Task: estimate the DFT (r2SCAN) result for monoclinic Ba₂Cs₂TeO₆ (C2/m, no. 12).
Answer: volume of the conventional unit cell (22 atoms) 493.5 Å³

Q: What does r2SCAN+rVV10 give for orthorhombic MnN₂H₆S (Imm2, no. 44)?
A: The volume of the conventional unit cell is 205.8 Å³ and the number of formula units Z is 2.

Q: What does DFT (r2SCAN) give for tetragonal Cd₉Ag₂Ca (I4₁/amd, no. 141)?
A: The volume of the conventional unit cell is 1053 Å³ and the number of formula units Z is 4.

Q: What does r2SCAN+U give for rhombohedral Ce₂SeF₄ (R3̄m, no. 166)?
A: The volume of the conventional unit cell (hexagonal axes) is 344.8 Å³ and the number of formula units Z is 3.

Q: What does PET-OMat-S (machine-learned potential) give for monoclinic Ti₃HfSi₄ (Pm, no. 6)?
A: The volume of the conventional unit cell is 124.4 Å³, the number of formula units Z is 1 and the volume per atom is 15.55 Å³.

Task: estimate the DFT (LDA) result for VPtSi (Pnma) (remark: not the ground state; doubtful).
Answer: volume of the conventional unit cell 162.5 Å³ and number of formula units Z 4

Task: estimate the EAM (force field) result for Ta3WMo8 (Immm).
Answer: volume of the conventional unit cell 388.0 Å³, number of formula units Z 2 and volume per atom 16.17 Å³

Task: estimate the DFT (r2SCAN) result for tetragonal NbZr₂CrN₄ (I4̄m2, no. 119).
Answer: volume of the conventional unit cell 178.4 Å³ and number of atoms in the cell 16

Task: estimate the SevenNet-l3i5 (machine-learned potential) result for cubic AlGaPdNi (F4̄3m, no. 216).
Answer: volume of the conventional unit cell 218.1 Å³ and number of atoms in the cell 16

Q: What does DFT (LDA) give for Na2CdO2 (I4/mmm)?
A: The volume of the conventional unit cell (10 atoms) is 143.1 Å³.

Task: estimate the DFT (r2SCAN) result for trigonal CdMgTe₂ (P3m1, no. 156).
Answer: volume of the conventional unit cell (12 atoms) 414.2 Å³

Task: estimate the r2SCAN+U result for trigonal PuLi₂Cs₃Br₉ (P3̄m1, no. 164).
Answer: volume of the conventional unit cell (Z = 1) 524.9 Å³ and volume per atom 34.99 Å³

Task: estimate the DFT (r2SCAN) result for orthorhombic LiK₃Rb₂O₂Te (Pmm2, no. 25).
Answer: volume of the conventional unit cell 274.0 Å³ and number of formula units Z 1

Q: What does DFT (r2SCAN) give for monoclinic Cd₃PbS₄ (Cm, no. 8)?
A: The volume of the conventional unit cell (Z = 2) is 416.9 Å³.

Q: What does PET-OMat-S (machine-learned potential) give for rhombohedral VMn₃Cu₂O₈ (R3̄m, no. 166)?
A: The volume of the conventional unit cell (hexagonal axes, 42 atoms) is 461.1 Å³.

Task: estimate the hybrid DFT (HSE06) result for PbAl2O4 (Ama2).
Answer: volume of the conventional unit cell (28 atoms) 401.5 Å³